PrPaNi₂In [No. 65] | r²SCAN | conventional cell volume (20 atoms) 414.0 Å³
CoIn4 [Pm-3m] | PET-OMat-S (machine-learned potential) | conventional cell volume 125.5 Å³ | number of atoms in the cell 5 | volume per atom 25.09 Å³